AlMn4CuSe8 (space group #216) / r2SCAN / Cu 3d projected DOS at the Fermi level (states/eV per Cu atom): 0.29 / Mn 3d projected DOS at the Fermi level (states/eV per Mn atom): 0.31 / Al 3p projected DOS at the Fermi level (states/eV per Al atom): 0.042 / Se 4p projected DOS at the Fermi level (states/eV per Se atom): 0.46
PtSr2P (space group #38) / BEEF-vdW / density of electronic states g(E) within roughly 0.2 eV on either side of the Fermi level: 0.692 states/eV per atom / mean Fermi speed: 2.660 10⁵ m/s
rhombohedral RbLuSe2(10-14)/orthorhombic Zn2PN3(100) / r2SCAN+rVV10 / ideal work of separation (W_sep): 0.818 J/m^2 / shortest film–substrate distance: 2.33 angstrom / interfacial dipole energy: -0.896 eV
AuNi2Y2 (space group #65) / r2SCAN / plasma frequency ωp: 4.51 eV / √⟨v_F²⟩: 4.62 ×10⁵ m/s / ρλ: 11.7 ×10⁻¹⁶ Ω m² / minimum plasma frequency: 4.36 eV / Drude plasma energy (maximum over directions): 4.71 eV / figure of merit ρλ along the optimal transport axis: 10.9 ×10⁻¹⁶ Ω m²